Simulation summary

Formula  Symmetry  Functional  Result
Ni$_{3}$CoPd$_{2}$Ir$_{2}$Si$_{4}$  Fmm2  DFT-PBEsol  cell volume (Z = 4) 586.9 Å³
FeCuNa$_{2}$O$_{4}$  P2$_{1}$/m  r2SCAN+U  cell volume 165.3 Å³; number of formula units Z 2
dimercury difluoride  I4/mmm  r2SCAN+D4  cell volume 145.3 Å³; number of atoms in the cell 8
GaGeBr$_{5}$  Cc  r2SCAN+rVV10  cell volume 926.2 Å³; number of formula units Z 4
ZnLaSb$_{2}$  P4/nmm  r2SCAN+rVV10  cell volume (8 atoms) 209.2 Å³
SrPd3PtAg  R3m  DFT-PBEsol  cell volume (hexagonal axes, Z = 3) 322.4 Å³
hcp metallic silver  P6$_{3}$/mmc  PET-OMAD-S (machine-learned potential)  cell volume (2 atoms) 33.28 Å³; volume per atom 16.64 Å³
strontium dibromide  Pnma  r2SCAN+rVV10  cell volume 446.5 Å³; number of formula units Z 4
PbCu$_{2}$GeCl$_{6}$  R-3  r2SCAN+rVV10  cell volume (hexagonal axes) 747.7 Å³; number of formula units Z 3; volume per atom 24.92 Å³
In$_{2}$Mn$_{3}$Cl$_{8}$  C2/m  r2SCAN+rVV10  cell volume 702.3 Å³; number of atoms in the cell 26
AlGa$_{3}$In$_{2}$N$_{6}$  P3m1  GFN1-xTB (tight binding)  cell volume 170.8 Å³; number of formula units Z 1; volume per atom 14.24 Å³
tetragonal lead tin tetrafluoride  -  DFT-HSE06  cell volume (12 atoms) 207.4 Å³